First-principles data

When a dilute Hf impurity in Sc3Fe2Si3 (Cmcm) is calculated with DFT-r2SCAN (remark: it replaces Sc), the dissolution energy at saturation is 0.24 eV and the ΔV is -2.4 Å³ per solute atom.
We ran DFT-r2SCAN on a dilute As impurity in Y3Rh2Si3 (Cmcm) (remark: it replaces Si) and found that its dissolution energy at saturation is 0.66 eV and its ΔV is 0.4 Å³ per solute atom.
When a dilute Co impurity in tetragonal perovskite SRO (I4/mcm) is calculated with DFT-r2SCAN (remark: it replaces Ru), the dissolution energy at saturation is -0.17 eV, the ΔV is -1.1 Å³ per solute atom and the magnetic moment of the solute atom is 2.6 μB.
We ran DFT-r2SCAN on a dilute Al impurity in ZrSnTe (P4/nmm) (remark: it replaces Sn) and found that its dissolution energy at saturation is -0.11 eV and its ΔV is -8.6 Å³ per solute atom.
We ran DFT-r2SCAN on a dilute Cu impurity in AlTiN2 (P4/mmm) (remark: it replaces Al) and found that its dissolution energy at saturation is -0.70 eV and its ΔV is 2.4 Å³ per solute atom.
We ran DFT-r2SCAN on a dilute Hf solute in TiCoAs (Pnma) (remark: it replaces Ti) and found that its dissolution energy at saturation is 0.24 eV and its ΔV is 4.4 Å³ per solute atom.
When a dilute Mn impurity in CaPdIn2 (Cmcm) is calculated with DFT-r2SCAN (remark: it replaces In), the dissolution energy at saturation is 0.27 eV, the ΔV is -3.3 Å³ per solute atom and the magnetic moment of the solute atom is 4.3 μB.
We ran r2SCAN+rVV10 on a dilute Y impurity in rock-salt praseodymium arsenide (remark: it replaces Pr) and found that its dissolution energy at saturation is 0.13 eV, its ΔV is -6.7 Å³ per solute atom and its vacancy–solute binding energy at the most strongly binding neighbor site is 0.01 eV.